Computed values

Within r2SCAN+rVV10 with HSE06 band edges, F4̄3m InP(110)/Fm3̄m LuN(100) is found to have a valence offset (film less substrate) of -0.442 eV and a conduction offset (film less substrate) of -0.124 eV. Within r2SCAN+rVV10 with HSE06 band edges, Imma SiB₃(110)/Fm3̄m Ar(111) is found to have a valence offset (film less substrate) of 5.76 eV and a conduction offset (film less substrate) of -2.46 eV. Within r2SCAN+rVV10 with HSE06 band edges, I4₁/a CaWO₄(001)/Fm3̄m LiCl(100) is found to have a valence offset (film less substrate) of -0.805 eV and a conduction offset (film less substrate) of -3.12 eV. Ibam SiSe2(110) on P4/nmm AgLaOS(001) was studied in r2SCAN+rVV10 with HSE06 band edges, where its valence offset (film less substrate) equals -1.75 eV and its conduction offset (film less substrate) equals -1.49 eV.